{"formula": "MnGe", "sg": "P213, #198", "xc": "r2SCAN+DMFT at 600 K with a fixed double counting", "resistivity change with the assumed scattering rate scaled by 0.1 [%]": 1, "DMFT power factor in the paramagnetic state at 600 K [μW/(cm K²)]": 0.0, "electron thermal conductivity at 600 K from dynamical mean-field theory [W/mK]": 6.42}